Computed values

With r²SCAN+U, quasi-harmonic to first order, at constant pressure, with the electrons' part, if any, we obtain for delafossite cuprous ferrite (CuFeO2) an isobaric heat capacity Cp at 300 K from r2SCAN with a Hubbard U correction of 79.6 J/(mol K). In the lab, CuFeO2 (R-3m) shows a heat capacity of 19.13 cal/(mol K) (298 K).

With r²SCAN, we obtain for SnGeO4 [Cmmm] a lattice vibrational entropy at 50 K of 3.6 J/(mol K), a lattice vibrational entropy at 100 K of 18.0 J/(mol K), a lattice vibrational entropy at 200 K of 57.6 J/(mol K), a lattice vibrational entropy at 298 K of 95.4 J/(mol K), a lattice vibrational entropy at 600 K of 181.8 J/(mol K) and a lattice vibrational entropy at 1000 K of 253.8 J/(mol K).

Calculations on ScZrRh2 [Fm-3m] with PET-OMAD-S (machine-learned potential) yield a frequency of the lowest Γ-point optical mode (negative values denote imaginary frequencies) of 117.7 1/cm, an isotropically averaged linear thermal expansion coefficient (TEC) at 300 K of 10.36 10⁻⁶/K, a Grüneisen parameter at 300 K of 2.047, a heat capacity Cp at 300 K of 97.04 J/(mol K) and a S at 298.15 K of 145.68 J/(mol K).

Calculations on MgHgO2 [R-3m] (temperature: 300) with self-consistent phonons (a learned potential corrected by r²SCAN, on DFT's structure as the potential relaxed it when warm) yield a vibrational free energy at 300 K from SCPH with an r2SCAN-corrected potential of 25.4 meV/atom, a vibrational entropy at 300 K from SCPH with an r2SCAN-corrected machine-learning potential of 90.4 J/(mol K), a temperature above which the structure is dynamically stable by SCPH with a machine-learning potential corrected to r2SCAN of 0.0 K and an anharmonicity measure σ^A at 300 K without zero-point motion (SCPH, r2SCAN-corrected potential) of 0.20.